Calculated properties

orthorhombic Sc2ZnTeO6 (space group Pnma), NSP calculation; r²SCAN+rVV10; calculated energy gap: 3.02 eV